We ran LAK on Th2Cu3K3S7 (space group Cmcm, No. 63) and found that its unit cell volume (Z = 4) is 1450 Å³.